Calculated properties

crystal  space group  method  remark  result
Ga2Ni2YMg  C2/m  r2SCAN+rVV10  -  conventional cell volume (12 atoms) 197.2 Å³; volume per atom 16.43 Å³
HfSnSe4  Imma  DFT (r2SCAN)  -  conventional cell volume 644.4 Å³; number of formula units Z 4
Al8Cu4Rh3Co  Imm2  DFT (PBEsol)  -  conventional cell volume (Z = 2) 411.6 Å³
Sb3AsTe3  R-3m  DFT (r2SCAN)  -  cell volume V (hexagonal axes, Z = 6) 1331 Å³; volume per atom 31.69 Å³
Bi3Sr6IBr2  C2/m  PET-OMat-S (machine-learned potential)  -  unit cell volume 962.5 Å³; number of atoms in the cell 24
Zr2TiPd2In3  Amm2  hybrid DFT (HSE06)  doubtful: the cell isn't fully relaxed  cell volume V 314.7 Å³; number of formula units Z 2
Pt2Fe3Y  P6/mmm  DFT (PBE)  -  cell volume V 98.10 Å³; number of formula units Z 1
CrVB  Cmcm  DFT (r2SCAN)  -  unit cell volume (Z = 4) 122.4 Å³; volume per atom 10.20 Å³
tetragonal SnTiO3  -  DFT (r2SCAN)  -  unit-cell volume (5 atoms) 66.30 Å³
AlCuEr2  P4/mmm  DFT (r2SCAN)  -  cell volume V (Z = 1) 84.84 Å³
Y4CoGa12  Im-3m  DFT (r2SCAN)  -  cell volume V 617.4 Å³; number of formula units Z 2
ordered Cs0.5K0.5NaTe0.75Se0.25  Pm  MACE-MPA-0 (machine-learned potential)  -  volume of the conventional unit cell (12 atoms) 443.8 Å³